Computed values

formula; space group; system; functional; lattice thermal conductivity κ_L of an individual 100 nm crystallite along the a axis [W/m-K]; b-axis κ_ph within one 100 nm crystallite [W/m-K]; κ_L along c in a single 100 nm grain [W/m-K]
Ag₂BeSiS₄; I4̄, No. 82; at a temperature of 300 K; r2SCAN meta-GGA; 1.2; 1.2; 1.0
Ba₂ZnAsN; P2₁/m, No. 11; at a temperature of 300 K; r2SCAN+rVV10; 1.4; 2.7; 1.3
Y₃RuO₆; R3̄, No. 148; at a temperature of 300 K; r2SCAN meta-GGA; 5.0; 5.0; 3.5
Ba₂ZrTiN₄; P4mm, No. 99; at a temperature of 600 K; r2SCAN meta-GGA; 2.8; 2.8; 1.7
La2MgZnS5; Cmc21; at 300 K; r2SCAN meta-GGA; 2.5; 1.4; 1.3
Ag₄Bi₂O₅; Pnna, No. 52; at a temperature of 300 K; r2SCAN meta-GGA; 1.1; 0.70; 0.71
BaPtF; R3̄m, No. 166; at a temperature of 300 K; r2SCAN meta-GGA; 5.2; 5.2; 1.5
ordered Cd₀.₈Zn₀.₂Se; R3m, No. 160; at a temperature of 300 K; r2SCAN+rVV10; 2.5; 2.5; 1.8
Mg₃MoO₆; R3̄, No. 148; at a temperature of 300 K; r2SCAN meta-GGA; 2.9; 2.9; 2.4
LuAgSe2; P212121; at 300 K; r2SCAN meta-GGA; 0.62; 0.61; 0.72
TbBi₂O₄Br; P4/mmm, No. 123; at a temperature of 600 K; r2SCAN meta-GGA; 3.7; 3.7; 0.60
CaCuP₂O₇; P2₁/c, No. 14; at a temperature of 300 K; r2SCAN meta-GGA; 2.0; 2.6; 2.3